| Crystal | Symmetry | Functional | Width of the hyperbolic frequency range [eV] | Average interband ε₂ between 800 and 2500 nm |
|---|---|---|---|---|
| Ni-Ir-Sn compound NiIr2Sn4 | R-3m | r2SCAN | 0.00 | 35 |
| cesium silver lead chloride CsAgPb2Cl7 | I-4m2 | r2SCAN+rVV10 | 0.51 | 0.65 |
| calcium lanthanum nitride CaLa2N | R3m | r2SCAN+rVV10 | 0.00 | 32 |
| Sn2Sc4CN | P-3m1 | r2SCAN | 0.00 | 23 |
| lanthanum yttrium oxide La2YO3 | P-3m1 | r2SCAN | 0.00 | 31 |
| Y-Co-Ag compound Y2Co2Ag | P4/mbm | r2SCAN | 0.00 | 39 |
| Ta2NbB6 | P6/mmm | r2SCAN | 0.00 | 26 |
| Ca-Ga-Al compound Ca3Ga2Al9 | Immm | r2SCAN | 0.00 | 47 |
| La-Rh-Bi compound La2RhBi4 | P-4m2 | r2SCAN+rVV10 | 0.00 | 42 |
| Mg-Pt-Sn compound Mg8PtSn2 | Immm | r2SCAN | 0.00 | 27 |
| SnPd7As2Te2 | I4/mmm | r2SCAN | 0.34 | 42 |
| La-Y-In compound La2YIn | I4/mmm | r2SCAN | 0.00 | 38 |
| Ga | Cmcm | r2SCAN | 0.00 | 40 |
| La-Au-Sn compound LaAu2Sn3 | C2/m | r2SCAN | 0.00 | 48 |
| Pd-Au-In compound Pd2Au5In4 | P2/m | r2SCAN | 0.00 | 65 |
| Ta-W compound Ta8W | I4/mmm | r2SCAN | 0.00 | 22 |
| Sr4Fe3O10 | I4/mmm | r2SCAN+U | 0.47 | 6.9 |
| strontium nickel phosphide SrNiP2 | Cmcm | r2SCAN | 0.00 | 28 |
| Ca-La-Pt compound CaLa2Pt | Cmcm | r2SCAN | 0.00 | 43 |
| palladium platinum germanide PdPt14Ge | Cmmm | r2SCAN | 0.00 | 51 |
| Ca-Zn-Al compound CaZnAl | Pnma | r2SCAN | 0.00 | 29 |
| Ca2MgAu4Sn3 | P-4m2 | r2SCAN | 0.00 | 26 |
| La2Rh7 | R-3m | r2SCAN | 0.00 | 54 |
| Nb-V-Pt compound Nb2VPt | P42/mmc | r2SCAN | 0.00 | 68 |